| Compound | Space group | Functional | Result |
|---|---|---|---|
| BiNiO3 | R3c, #161 | r²SCAN+U | conventional cell volume (hexagonal axes) 347.4 Å³; number of atoms in the cell 30; volume per atom 11.58 Å³ |
| Mn2SeS | P4/nmm | r2SCAN meta-GGA | conventional cell volume 149.0 Å³; number of formula units Z 2; volume per atom 18.63 Å³ |
| KGe2VCl8 | P-1, #2 | r²SCAN+U+rVV10 | conventional cell volume 304.3 Å³; number of formula units Z 1; volume per atom 25.36 Å³ |
| Ge3SiO8 | Cmmm | r2SCAN meta-GGA | conventional cell volume 214.6 Å³; number of formula units Z 2 |
| MoSeTe | P-6m2, #187 | PBE+D3(BJ) | conventional cell volume (Z = 2) 131.0 Å³ |
| Sn11RuO24 | Pmmm, #47 | r2SCAN meta-GGA | conventional cell volume 430.9 Å³; number of formula units Z 1; volume per atom 11.97 Å³ |
| Zn3In2 | R-3m | vdW-DF-C09 | conventional cell volume (hexagonal axes) 298.1 Å³; number of formula units Z 3 |
| AgAlTe2 | I-42d, #122 | HSE06 hybrid DFT | conventional cell volume (16 atoms) 492.6 Å³ |
| Ca3La2 | R-3m | HISS | conventional cell volume (hexagonal axes) 642.4 Å³; number of atoms in the cell 15; volume per atom 42.82 Å³ |
| Ti4As5 | I4/m, #87 | PET-OMat-S (machine-learned potential) | conventional cell volume (18 atoms) 333.7 Å³ |
| Zr3InN | Pm-3m, #221 | GGA-PBEsol | conventional cell volume 88.74 Å³; number of formula units Z 1 |
| CsCl-type TiAl | - | SevenNet-l3i5 (machine-learned potential) | conventional cell volume (2 atoms) 32.31 Å³; volume per atom 16.15 Å³ |
| Li2ZrBi2 | P-3m1, #164 | r²SCAN+rVV10 | conventional cell volume 121.3 Å³; number of atoms in the cell 5 |
| TiV2Ir | P42/mmc, #131 | LAK | conventional cell volume 116.2 Å³; number of atoms in the cell 8 |
| MoGePt | I4mm, #107 | GGA-PBE | conventional cell volume (6 atoms) 95.77 Å³; volume per atom 15.96 Å³ |
| ordered SrZr0.5Hf0.5O3 | I4/m, #87 | MACE-MPA-0 (machine-learned potential) | conventional cell volume (20 atoms) 283.6 Å³ |